Calculated properties

[r2SCAN meta-GGA] Cu1 Ge3 Sc3 [C2/m]: ⟨q_Bader⟩(Sc) = 1.50 e, ⟨q_Bader⟩(Cu) = -0.48 e, ⟨q_Bader⟩(Ge) = -1.34 e
[HSE06 hybrid DFT] Br6 I3 Li1 Na2 [C2/m]: enthalpy of formation = -0.94 eV/atom
[r2SCAN meta-GGA] Ga1 V5 [P2/m]: volume per atom = 13.4 Å^3/atom
[r2SCAN+rVV10] Al2 Cu1 O12 Se4 [P2_1/c]: nearest-neighbour bond length d(Se–O) = 1.67 angstrom, nearest-neighbour bond length d(Al–O) = 1.84 angstrom, nearest-neighbour bond length d(Cu–O) = 1.90 angstrom
[r2SCAN meta-GGA] Co1 Pt2 [Cm]: Co 3d partial density of states at the Fermi level per eV per Co atom = 0.89, Pt 5d partial density of states at the Fermi level per eV per Pt atom = 0.55
[r2SCAN meta-GGA] B2 Fe5 Ni3 Y2(20-21) slab [P6mm]: surface energy σ = 2.25 J m-2
[r2SCAN+rVV10] Cl6 Cs2 Cu1 Li1 [I4/mmm]: effective mass of electrons = 6.40 m₀
[r2SCAN meta-GGA] B2 EuS: spontaneous magnetization = 1.78 T, spin polarization at EF = 100 % [measured: EuS (Fm-3m): saturation magnetisation = 1.488 T (low temperature, T to 0 K)]
[r2SCAN meta-GGA] La6SnBi [P4/mmm]: theoretical electronic band gap Eg with SOC included = 0.00 eV
[HSE06 hybrid DFT] La7AgMn8O24 [Pm-3m]: theoretical energy gap for one spin direction = 4.57 eV
[r2SCAN meta-GGA] Ag9 Cu1(110) slab [P4/mmm], film thickness 4.1 Å (remark: doubtful): mean density of states in a window of roughly ±0.2 eV centred on EF = 0.238 states/eV per atom
[r2SCAN meta-GGA] Ag1 Cu1 Pt2 [R3m]: unscreened intraband plasma energy = 6.95 eV, minimum unscreened plasma energy over polarizations = 4.89 eV, lowest plasmon energy ħω_pl = 23.27 eV, plasmonic quality factor −ε1/ε2 at 633 nm = 0.57, solar absorptance of an opaque sample = 30 %, daylight transmittance of a 10 nm film = 27 %
[r2SCAN meta-GGA] N1 Sc3 Zn1 [R-3c]: Sc 3d partial density of states at the Fermi level per eV per Sc atom = 0.13, Zn 3d partial density of states at the Fermi level per eV per Zn atom = 0.005, N 2p partial density of states at the Fermi level per eV per N atom = 0.003
[r2SCAN meta-GGA] Ir5 Ti6 V1 [Cmmm]: bulk modulus B0 = 230 GPa
[an optimally tuned hybrid with spin-orbit coupling] ordered MgTe0.8S0.2 [I-4m2]: theoretical electronic band gap = 3.71 eV
[r2SCAN meta-GGA] Au3 Fe1 Pd6 [P2_1/m]: Fe-projected spin moment magnitude from a calculation with spin-orbit coupling = 3.57 Bohr magnetons, total spin mag. moment incl. SO coupling = 4.78 μB per formula unit